Formula; Space group; System; Theory; Result; measured
Mo2RuAl3; P63/mmc; -; PBEsol+DMFT; γ 9.102 mJ/(mol K²); -
CaAg₂Se₂; P-3m1; -; DFT (r2SCAN); "vibrational entropy at 50 K 40.5 J/(mol K); vibrational entropy at 100 K 97.0 J/(mol K); vibrational entropy at 200 K 173.0 J/(mol K); vibrational entropy at 298 K 220.5 J/(mol K); vibrational entropy at 600 K 306.5 J/(mol K); vibrational entropy at 1000 K 370.0 J/(mol K)"; -
Pd₅Ag₃; Cmmm; -; PBEsol+DMFT; γ 10.408 mJ/(mol K²); -
TiVFe; Cmcm; -; DFT (r2SCAN); "energy above hull (E_hull) 74 meV/atom; cohesive energy Ec 4.75 eV/atom; density of states at the Fermi energy 0.59 per eV per atom; bare Sommerfeld coefficient 4.17 mJ/(mol K²); theoretical density 6.40 g/cm³"; -
La₄PdAgAu₂; R-3m; -; DFT (r2SCAN); "energy above hull (E_hull) 54 meV/atom; cohesive energy Ec 4.37 eV/atom; density of states at the Fermi energy 0.88 per eV per atom; bare Sommerfeld coefficient 16.64 mJ/(mol K²); theoretical density 9.12 g/cm³; formation energy with SOC -0.688 eV/atom"; -
VSn3Se5Te3; P3m1; -; PBEsol+DMFT; γ 58.58 mJ/(mol K²); -
Ca₆As₂NS; P2₁/c; -; DFT (r2SCAN); "energy above hull (E_hull) 95 meV/atom; cohesive energy Ec 3.99 eV/atom; density of states at the Fermi energy 0.20 per eV per atom; bare Sommerfeld coefficient 4.8 mJ/(mol K²); theoretical density 2.98 g/cm³"; -
MgTe; P6₃/mmc; element: Te; r2SCAN+rVV10, harmonic; "high-to-low edge ratio of the lowest-lying vibrational band gap at the r2SCAN level (1 if no gap opens) 1.2; vibrational zero-point energy at the r²SCAN level 25.5 meV/atom; r2SCAN vibrational entropy at 298 K 77.0 J/(mol K); tellurium phonon band centre ωav (r2SCAN) 94 cm⁻¹; mean force constant of Te (r2SCAN) 77 N/m; RMS displacement of Te along one axis at 0 K (r2SCAN) 0.04 Å"; MgTe (phase not stated): standard entropy 74.5 J/(mol K) (298 K)